cesium lutetium copper telluride CsLu3Cu2Te6 (C2/m) by r2SCAN+rVV10 → formation energy -1.20 eV per atom
KTl4I5 (Immm) by r2SCAN+rVV10 → nearest neighbours (K–I) 3.48 Å, nearest neighbours (Tl–I) 3.48 Å
yttrium silicide Y5Si3 (P63/mcm) by revTPSS → formation energy -0.81 eV per atom
strontium nickel oxide Sr2NiO3 (Immm) by DFT-PBEsol → lowest optical phonon at the zone centre (negative if imaginary) 124.2 cm⁻¹
SrMgCu2 intermetallic (R-3m) by MACE-MPA-0 (machine-learned potential) → lowest optical phonon at the zone centre (negative if imaginary) 77.56 cm⁻¹
scheelite-type WCaO4, interstitial Ca (Ca_{i}) diffusion, ion charge: 2, path: the easiest by r2SCAN on a learned potential's paths → migration barrier 0.47 eV
yttrium silver telluride YAg3Te3 (R-3) by r2SCAN+rVV10 → gap slope with pressure 6.6 meV/GPa, computed gap slope with log volume -0.28 eV, computed least direct gap slope with log volume -0.28 eV, hydrostatic bulk modulus 42.9 GPa
potassium indium telluride KInTe2 (I4/mcm), n-type conduction by HSE06 with spin–orbit coupling → Seebeck coefficient at 900 K (doping 1e+18 per cm³) -565 μV/K, Seebeck coefficient at 900 K (doping 1e+19 per cm³) -372 μV/K, Seebeck coefficient at 900 K (doping 1e+20 per cm³) -213 μV/K, Seebeck coefficient at 900 K (doping 1e+21 per cm³) -94 μV/K
Rh2Cm5O12 (C2/m) by DFT-r2SCAN → site moments (Rh) -0.51 μB
Y6IrBi2 intermetallic (P-62m) by r2SCAN+rVV10 → formation energy -0.79 eV per atom
ordered AgAlTe0.5Se1.5 (C2) by r2SCAN with spin–orbit coupling → undoped Seebeck coefficient (best conducting, 900 K) -767 μV/K, undoped Seebeck coefficient (second, 900 K) -778 μV/K, undoped Seebeck coefficient (third, 900 K) -782 μV/K
MgZnO2 (R-3m), at 300 K by DFT-r2SCAN → frequency below which heat is carried in 100 nm grains (50%) 170 cm-1, frequency below which heat is carried in 100 nm grains (90%) 389 cm-1